First-principles data

| compound | space group | theory | result |
|---|---|---|---|
| KPdP | P2_1/c, No. 14 | r2SCAN | ΔHf -0.58 eV per atom |
| palladium(II) bromide | Pnma, No. 62 | r2SCAN's bands fitted to HSE06's (with spin-orbit coupling) | bandgap of the input band structure (HSE06 with SOC) 2.01 eV |
| GaAl2BP4 | Amm2, No. 38 | r2SCAN | average volume per atom 18.2 Å3/atom |
| Ba3CaTi2O8 | P-3m1 | r2SCAN | modulus of rigidity 31.5 GPa; Young's modulus 83.3 GPa; Poisson's ratio ν 0.32; calculated density 4.80 g/cm3; B 77.1 GPa; elastic anisotropy index Aᵁ 1.4 |